{"formula": "Pt2GeBi3", "sg": "Pm", "xc": "r2SCAN+rVV10", "calculated band gap [eV]": 0.00}
{"formula": "NaNdS2", "sg": "R-3m", "xc": "r²SCAN", "remark": "without LO-TO splitting", "top optical phonon [cm⁻¹]": 264}
{"formula": "Cs3Te22", "sg": "I4/m", "xc": "r²SCAN", "volume [Å³ per atom]": 39.2}
{"formula": "ordered ZnSnAs1.5P0.5", "sg": "C2", "xc": "r2SCAN+rVV10", "energy of formation [eV per atom]": -0.25}
{"formula": "LiSbOS", "sg": "Pca21", "xc": "HSE", "calculated least direct gap [eV]": 2.11, "calculated band gap with spin-orbit coupling [eV]": 2.08, "calculated least direct gap with spin-orbit coupling [eV]": 2.09}
{"formula": "ordered In0.5Al0.5N", "sg": "Pmc21", "case": "vacancy on the In sublattice", "xc": "r2SCAN with HSE06 band edges", "emission width at 300 K (hole capture at charge -1) [eV]": 0.37}
{"formula": "Cr5FeIr6", "sg": "Immm", "xc": "r²SCAN", "states at the Fermi level [per eV per atom]": 0.92}
{"formula": "RbMgH2F", "sg": "P4/mmm", "xc": "r²SCAN", "nearest neighbours (Mg–H) [Å]": 2.04, "nearest neighbours (Mg–F) [Å]": 2.05, "nearest neighbours (Rb–F) [Å]": 2.88}
{"formula": "BaMg2Pb3S6", "sg": "C2/m", "xc": "MACE-MPA-0+D3(BJ) (machine-learned potential)", "shear modulus (Hill average) [GPa]": 28.19, "Young's modulus (Hill average) [GPa]": 72.03, "Poisson's ratio (Hill average)": 0.278, "longitudinal speed of sound in a polycrystal [km/s]": 3.986, "transverse speed of sound in a polycrystal [km/s]": 2.212, "elastic Debye temperature [K]": 254.2}
{"formula": "Sn4Te5(01-11) slab", "sg": "P-3m1", "case": "terminated by Te over Sn, Sn, Te, Te and Te", "xc": "r2SCAN+rVV10", "work function [eV]": 4.60}
{"formula": "Pr2SnS5", "sg": "Pbam", "xc": "r2SCAN shifted to the HSE06 gap", "refractive index at long wavelengths": 2.97, "electronic permittivity": 8.85, "refractive index at 589 nm": 3.10, "birefringence at long wavelengths": 0.059, "birefringence at 589 nm": 0.201, "onset of direct absorption at 1 per μm [eV]": 0.75}
{"formula": "HoCuW2O8", "sg": "P2/c", "xc": "r²SCAN", "bulk over shear modulus": 2.89, "longitudinal sound speed [km/s]": 4.23, "transverse sound speed [km/s]": 2.06, "mean sound speed [km/s]": 2.31, "Debye temperature [K]": 300, "minimum lattice thermal conductivity [W/(m K)]": 0.88}